Simulation summary

crystal	case	method	remark	result
In_Si at the NiSi₂(001)/Si(001) interface	sheet concentration of 1.69×10¹⁴ atoms/cm²	DFT (r2SCAN)	an idealized interface; this method failed its lab check	relative energy (Si site in bulk-like NiSi₂ vs. main interface site) 0.21 eV
N replacing Ge or Si at the interface between Ge and the Si(111) substrate	sheet concentration of 1.95×10¹⁴ atoms/cm²	DFT (r2SCAN)	another sort of site lies lower	E(interstitial in Si interior) − E(main interface site) -0.19 eV; relative energy when substituting for Si in the bulk-like region of Si (main interface site = 0) 0.08 eV; energy at the substitutional site in the sixth Si atomic layer relative to the main interface site 0.07 eV; relative energy of the interface interstitial (main interface site as zero) -0.26 eV; energy for Si-site substitution in the second atomic layer of Si with respect to the main interfacial site 0.00 eV; total energy with the impurity replacing Si in the first atomic layer of Si minus that with it at the main interface site 0.50 eV
Ga in place of Ge or Si at the interface of Si0.75Ge0.25 on Si(110)	1.19×10¹⁴ per cm²	hybrid DFT (HSE06)	the alloy is an ordered stand-in	relative energy when substituting for Si in the bulk-like region of Si (main interface site = 0) 0.15 eV; impurity energy on the Si sublattice in the first atomic plane of Si₀.₇₅Ge₀.₂₅, referenced to the principal interfacial site 0.02 eV; ΔE (substituting for Si in Si₀.₇₅Ge₀.₂₅ atomic layer 2, relative to the main interface site) 0.00 eV; relative energy (Si site in bulk-like Si₀.₇₅Ge₀.₂₅ vs. main interface site) -0.01 eV
Ge/Si(001) heterojunction with Na incorporated interstitially at the interface	sheet concentration of 1.69×10¹⁴ atoms/cm²	DFT (r2SCAN)	-	E(interstitial in Si interior) − E(main interface site) 0.29 eV; relative energy of the interface interstitial (main interface site as zero) 0.00 eV; E(interstitial in Ge interior) − E(main interface site) 0.08 eV